[r2SCAN] TiCoPtZn in F-43m: T_N = 453 K, mean-field estimate of the ordering temperature = 604 K, magnon bandwidth = 476 meV, fastest spin-wave speed = 83 km/s
[r2SCAN] MgTi2FeIr2Ga2 in P-4m2: T_N = 639 K, mean-field estimate of the ordering temperature = 814 K, magnon bandwidth = 273 meV, fastest spin-wave speed = 61 km/s
[r2SCAN+U] monoclinic CuZn2TeO6 in #14: T_N = 3.1 K, mean-field estimate of the ordering temperature = 12 K, Curie–Weiss temperature = -8.3 K
[r2SCAN] tetragonal Zr5Fe4Ag in #123 (remark: With all its spins parallel, the crystal lies 3.3 meV per spin above this order in r2SCAN, which is far less than in the model. So its spins don't follow the model, and none of these values can be relied on): T_N = 500 K, mean-field estimate of the ordering temperature = 745 K, Curie–Weiss temperature = 611 K
[r2SCAN] triclinic Li8TaO6 in #2: T_N = 24 K, mean-field estimate of the ordering temperature = 36 K, Curie–Weiss temperature = -26 K, magnon bandwidth = 21 meV, fastest spin-wave speed = 12 km/s, minimum spin-wave velocity = 3.9 km/s
[r2SCAN+U] tetragonal SrCoF4 in #88: T_N = 2.9 K, mean-field estimate of the ordering temperature = 4.2 K, Curie–Weiss temperature = -4.2 K, magnon bandwidth = 0.73 meV, fastest spin-wave speed = 0.32 km/s, minimum spin-wave velocity = 0.26 km/s
[r2SCAN+rVV10] monoclinic CrPSe3S in #12: T_N = 18 K, mean-field estimate of the ordering temperature = 103 K, Curie–Weiss temperature = 103 K, magnon bandwidth = 38 meV
[r2SCAN] YIn in P4/mmm: T_N = 145 K, mean-field estimate of the ordering temperature = 203 K, Curie–Weiss temperature = 121 K, magnon bandwidth = 645 meV